r2SCAN+rVV10 predicts that C12H12N10NiO4S2 (P-1) has a mean electron effective mass of 8.20 m_e. r2SCAN predicts that Ca2PuZrN4 (P2/m) has a sizes of spin moments (with spin-orbit coupling, Pu) of 3.42 μB.